{"compound": "LaAuGe2", "space_group": "#166", "method": "PET-OMat-S (machine-learned potential)", "lowest optical phonon at the zone centre (negative if imaginary) [cm⁻¹]": 89.35}